Al4AsSb3 (R3m) by DFT-PBEsol => volume of the conventional unit cell (hexagonal axes) 1330 Å³, number of formula units Z 6, volume per atom 27.70 Å³
VNi5P (P4/mmm) by DFT (LDA) => volume of the conventional unit cell 75.90 Å³, number of atoms in the cell 7
Ta-W-Ru compound TaW2Ru9 (P-3m1, #164) by DFT-PBEsol => volume of the conventional unit cell (Z = 1) 168.6 Å³, volume per atom 14.05 Å³
calcium palladium gallium silicide CaPdGa2Si (C2, #5) by r2SCAN+SOC => volume of the conventional unit cell 181.8 Å³, number of formula units Z 2
C12H42Cl14N6Pb (P-1) by r2SCAN+rVV10 => volume of the conventional unit cell 834.0 Å³, number of atoms in the cell 75
D023 HfAl3 (I4/mmm) by PET-OMAD-S (machine-learned potential) => volume of the conventional unit cell (16 atoms) 268.3 Å³, volume per atom 16.77 Å³
rubidium magnesium thallium fluoride RbMgTlF4 (I4mm, #107) by rev-vdW-DF2 => volume of the conventional unit cell 235.5 Å³, number of atoms in the cell 14
Ta4Ag3Al4C2 (P-3m1) by DFT-r2SCAN => volume of the conventional unit cell 198.6 Å³, number of formula units Z 1